DFT results

- CaAl2O4 [P63], temperature: 600: r2SCAN meta-GGA lattice contribution to the thermal conductivity at 600 K, maximized over direction (Boltzmann equation, r2SCAN functional) 1.91 W/mK, isotope-pure κ<sub>ph</sub> at T = 600 K, averaged over directions (BTE, r2SCAN) 1.88 W/mK, four-phonon (4ph) share of scattering among the phonons responsible for heat transport at 600 K from the Peierls–Boltzmann equation in r2SCAN 22.5 %, phonon MFP at 50% of cumulative κ<sub>L</sub> at 600 K from the Boltzmann transport equation with r2SCAN 4.1 nm, a-axis lattice thermal conductivity at 600 K (r2SCAN, phonon BTE) 1.85 W/mK, lattice thermal conductivity along the b axis at 600 K (BTE, r2SCAN) 1.85 W/mK